triclinic BaAgCu2Cl6 [P-1, #2] by r²SCAN+rVV10 => d_NN(Cu–Cl) 2.29 angstrom, d_NN(Ag–Cl) 2.64 angstrom, d_NN(Ba–Cl) 3.09 angstrom
hexagonal TiCu2Zn3 [P63/mmc, #194] by r²SCAN => d_NN(Cu–Zn) 2.41 angstrom, Zn–Zn nearest-neighbor distance 2.70 angstrom, d_NN(Ti–Cu) 2.72 angstrom